Q: What does r2SCAN meta-GGA give for Co2Pd3Zn4 (P-3m1) (remark: the magnetic order is undecided)?
A: The net moment is 0.0 μB per atom.

Task: estimate the r2SCAN meta-GGA result for Nd2Ti2O5S2 (I4/mmm) (remark: without LO-TO splitting).
Answer: top optical phonon 887 cm⁻¹